Q: What does r2SCAN+rVV10 with HSE06 band edges give for F at the Te position in AlGaCu2Te4 (I-4, No. 82)?
A: The E(0/+) - E_VBM is 0.62 eV, the donor ionization energy (0/+) is 0.97 eV, the acceptor ionization energy (−/0) is 0.66 eV and the E_CBM - E(−/0) is 0.92 eV.

Task: estimate the hybrid DFT (HSE06) result for Ce at the Ca position in Hf4Ca3SrO12 (Pm, No. 6) (Wyckoff position 1b at (0.98, 0.5, 0.91)).
Answer: E(+/2+) - E_VBM 2.26 eV, E_CBM - E(+/2+) 3.81 eV, E(0/+) - E_VBM 6.02 eV and donor ionization energy (0/+) 0.05 eV

Task: estimate the hybrid DFT (HSE06) result for H in an interstitial position in monoclinic BiBa2SbO6.
Answer: E(−/+) - E_VBM 2.43 eV and E_CBM - E(−/+) 0.38 eV

Task: estimate the hybrid DFT (HSE06) result for W on Sr's site in Sr3WO6 (P21/c).
Answer: E(4+/5+) - E_VBM 1.21 eV, E_CBM - E(4+/5+) 3.32 eV, E(3+/4+) - E_VBM 3.65 eV, E_CBM - E(3+/4+) 0.88 eV, E(2+/3+) - E_VBM 4.02 eV and E_CBM - E(2+/3+) 0.51 eV

Task: estimate the hybrid DFT (HSE06) result for a Si–vacancy defect pair (Si_{B}–Va_{B}) in zinc-blende BAs.
Answer: E(0/+) - E_VBM 0.12 eV, donor ionization energy (0/+) 1.71 eV, acceptor ionization energy (−/0) 0.83 eV, E_CBM - E(−/0) 1.00 eV, E(2−/−) - E_VBM 1.15 eV and E_CBM - E(2−/−) 0.68 eV

Task: estimate the r2SCAN with HSE06 band edges result for a vacant Sn site in Sn7TiO16 (Immm, No. 71) (site multiplicity 4, Wyckoff letter i, coordinates 0, 0, 0.25).
Answer: E(3−/0) - E_VBM 1.73 eV and E_CBM - E(3−/0) 1.66 eV

Task: estimate the r2SCAN+rVV10 with HSE06 band edges result for O at the Te position in K2Te3 (Pnma, No. 62) (Wyckoff site 4c, atomic coordinates 0.24, 0.25, 0.79) (remark: further charges may be stable).
Answer: E(0/+) - E_VBM 0.28 eV, donor ionization energy (0/+) 0.99 eV, E(2−/0) - E_VBM 0.94 eV and E_CBM - E(2−/0) 0.33 eV

Q: What does hybrid DFT (HSE06) give for a vacant O site in β-NbBiO4 (site multiplicity 2, Wyckoff letter i, coordinates 0.46, 0.17, 0.86)?
A: The E(0/2+) - E_VBM is 2.86 eV and the E_CBM - E(0/2+) is 0.99 eV.

Q: What does hybrid DFT (HSE06) give for a Te self-interstitial in Hg3MgTe4 (P-43m, No. 215)?
A: The E(0/2+) - E_VBM is 0.33 eV and the E_CBM - E(0/2+) is 0.44 eV.

Q: What does hybrid DFT (HSE06) give for Ag in an interstitial position in a-TeO2 (mean value for the sites sampled) (remark: this method failed its lab check; a learned potential made the glass)?
A: The E(+/2+) - E_VBM is 0.46 eV, the E_CBM - E(+/2+) is 3.47 eV, the E(0/+) - E_VBM is 3.03 eV, the donor ionization energy (0/+) is 0.89 eV, the acceptor ionization energy (−/0) is 1.76 eV and the E_CBM - E(−/0) is 2.16 eV.

Task: estimate the hybrid DFT (HSE06) result for Ho at the Ca position in ScAgCaS3 (P21/m, No. 11) (remark: 4f levels left out).
Answer: E(0/+) - E_VBM 1.54 eV and donor ionization energy (0/+) 0.02 eV

Q: What does r2SCAN+rVV10 with HSE06 band edges give for an In-on-Te antisite defect in InAgTe2 (I-42d, No. 122)?
A: The E(0/+) - E_VBM is 0.50 eV, the donor ionization energy (0/+) is 0.49 eV, the acceptor ionization energy (−/0) is 0.80 eV and the E_CBM - E(−/0) is 0.19 eV.